CaGa<sub>4</sub>V<sub>2</sub> (I4/mmm) / r2SCAN-L / cell volume (Z = 2): 228.4 Å³ / volume per atom: 16.31 Å³
CdCu<sub>2</sub>GeS<sub>3</sub>Te (Cm) / DFT (r2SCAN) / cell volume: 348.3 Å³ / number of formula units Z: 2
CaMnRhSi<sub>2</sub> (I-4m2) / DFT (r2SCAN) / cell volume: 166.3 Å³ / number of formula units Z: 2 / volume per atom: 16.63 Å³
NbNiGe (P63mc) / DFT (LDA) / cell volume: 83.99 Å³ / number of atoms in the cell: 6